formula & symmetry & method & result \\
\hline
hcp Ni & - & EAM (force field) & unit cell volume (2 atoms) 21.47 Å³ \\
K$_2$ZnC$_2$O$_6$ & R$\bar{3}$m & MACE-MPA-0 (machine-learned potential) & cell volume (hexagonal axes) 434.4 Å³; number of formula units Z 3 \\
Ga2AlSbAs2 & P3m1 & r²SCAN & conventional cell volume (6 atoms) 149.6 Å³; volume per atom 24.94 Å³ \\
Ga$_2$PSb & Cm & MACE-MPA-0+D3(BJ) (machine-learned potential) & unit-cell volume 384.5 Å³; number of formula units Z 4 \\
ordered Al$_{0.75}$Ga$_{0.25}$P & Cm & PBEsol & unit cell volume (16 atoms) 326.1 Å³ \\
HfTiAsSb & P6$_3$mc & r²SCAN & unit cell volume 168.6 Å³; number of formula units Z 2 \\
AuAsS & P2$_1$/m & r²SCAN+rVV10 & cell volume V 134.0 Å³; number of atoms in the cell 6 \\
Li$_3$TaS$_4$ & P$\bar{4}$3m & r²SCAN+rVV10 & unit-cell volume (Z = 1) 216.0 Å³ \\
C$_4$H$_4$ClN$_3$ & P2$_1$/c & r²SCAN+rVV10 & volume of the conventional unit cell (Z = 4) 493.0 Å³; volume per atom 10.27 Å³ \\
MgZn5S4Te2 & P3m1 & PET-OMAD-S (machine-learned potential) & cell volume V (Z = 1) 270.8 Å³ \\
PbGe$_3$C & Imm2 & PBEsol & cell volume (20 atoms) 385.3 Å³ \\
Ga$_4$AlBAs$_6$ & P3m1 & PBEsol & conventional cell volume (12 atoms) 254.7 Å³ \\
TiVGe$_2$ & Immm & PET-OMat-S (machine-learned potential) & cell volume (Z = 2) 123.0 Å³ \\
TiSn$_3$S$_8$ & P2/m & rev-vdW-DF2 & unit cell volume 265.7 Å³; number of formula units Z 1 \\
AlB$_3$N$_3$P & Imm2 & rev-vdW-DF2 & volume of the unit cell (16 atoms) 240.8 Å³; volume per atom 15.05 Å³ \\
In$_4$LiI$_5$ & R$\bar{3}$m & r²SCAN+SOC & cell volume (hexagonal axes, Z = 3) 1179 Å³ \\
NbWReS$_6$ & Cm & PBE+D3(BJ) & cell volume (18 atoms) 314.4 Å³ \\
TiWFe$_4$Al$_2$ & P4/mmm & r²SCAN & unit cell volume (8 atoms) 96.48 Å³; volume per atom 12.06 Å³ \\
CaAl$_2$SnAs$_4$ & I$\bar{4}$2m & r²SCAN+rVV10 & volume of the conventional unit cell 427.8 Å³; number of formula units Z 2 \\
CoCuNi$_4$Al$_8$ & P2/m & MACE-MPA-0 (machine-learned potential) & volume of the conventional unit cell (14 atoms) 186.5 Å³ \\
TiTe$_2$ & P6$_3$/mmc & r²SCAN+rVV10 & unit-cell volume (Z = 2) 164.0 Å³; volume per atom 27.34 Å³ \\
Ca$_3$PCl$_3$ perovskite & - & LC-ωPBE & unit cell volume (Z = 1) 183.8 Å³ \\
RuNiSi$_2$ & P4mm & HSEsol & unit cell volume (Z = 1) 47.52 Å³ \\
Ba3Au2F4 & I4/mmm & r²SCAN+rVV10 & unit cell volume (Z = 2) 406.1 Å³; volume per atom 22.56 Å³ \\